DFT results

[DFT-PBEsol] AgAu (R3̄m): unit-cell volume (hexagonal axes, 6 atoms) = 100.6 Å³
[rSCAN] WAlN₂ (P3m1): unit cell volume (Z = 1) = 43.99 Å³
[DFT (r2SCAN)] NaZr₂N₃ (C2/m): cell volume V = 297.6 Å³, number of atoms in the cell = 24, volume per atom = 12.40 Å³
[PET-OMAD-S (machine-learned potential)] AgCu₆ (C2/m): unit cell volume (Z = 2) = 169.7 Å³